RaAs2O6 (P-31m, trigonal), +0.8% uniaxial strain along [1-100] / r2SCAN / effective mass of electrons 0.41 m_e
KAgPuBr5 (C2/c, monoclinic) / r²SCAN+rVV10 / effective mass of electrons 16.00 m_e
C3H5N5O6 (P-1, triclinic) / r²SCAN+rVV10 / effective mass of electrons 42.00 m_e
ordered Cd0.875Zn0.125Se (P3m1, trigonal) / PBEsol / effective mass of electrons 0.06 m_e
K2TlPO4 (Imm2, orthorhombic), +0.75% biaxial strain in the (001) plane / r²SCAN+D3(BJ) (remark: doubtful) / effective mass of electrons 0.98 m_e
CeInSn2Br8 (P2/m) / r²SCAN+U / effective mass of electrons 20.00 m_e
LuNbO4 (lutetium niobate) (Cmc21, orthorhombic) / r²SCAN+D3(BJ)-ATM / effective mass of electrons 1.50 m_e
KNaCuCl3 (Cmcm, orthorhombic) / r2SCAN / effective mass of electrons 0.43 m_e
C4H9NO2Se (P-1, triclinic) / LDA (remark: doubtful) / effective mass of electrons 2.52 m_e
ordered TiI0.5Cl1.5 (Pmn21, orthorhombic) / r²SCAN+U+rVV10 / effective mass of electrons 6.70 m_e
C19H13BrO3S (P-1, triclinic) / r²SCAN+rVV10 / effective mass of electrons 3.00 m_e
FrH2 (C2/m, monoclinic) / r²SCAN+rVV10 / effective mass of electrons 0.82 m_e
In2SiS2Se (P-1, triclinic) / HISS (remark: doubtful) / effective mass of electrons 0.41 m_e
Pb2Zn3S2Te3 (R3m, rhombohedral) / LDA / effective mass of electrons 0.45 m_e
BiCrBr6 (C2, monoclinic) / LDA (VWN) / effective mass of electrons 1.68 m_e
Cs3PO3F2 (Fmm2, orthorhombic) / r2SCAN / effective mass of electrons 0.46 m_e
Sr2PtTiO6 (P21/c, monoclinic) / r2SCAN / effective mass of electrons 0.45 m_e
Pb7S2Se3Te2 (R3m, rhombohedral) / r2SCAN / effective mass of electrons 0.49 m_e
RbCeSiS4 (P21, monoclinic) / r²SCAN+rVV10 / effective mass of electrons 42.00 m_e
CClAs (I4mm, tetragonal), at 1.5 GPa / rVV10 / effective mass of electrons 0.82 m_e
CaSbO2Cl (Cmcm, orthorhombic) / r2SCAN / effective mass of electrons 0.82 m_e
Ra3ZnNb2O9 (P-3m1, trigonal) / r2SCAN / effective mass of electrons 1.30 m_e
Na2LiNpS4 (P2/m) / r2SCAN / effective mass of electrons 7.80 m_e
C20H13ClO3 (P-1, triclinic) / r²SCAN+rVV10 / effective mass of electrons 11.00 m_e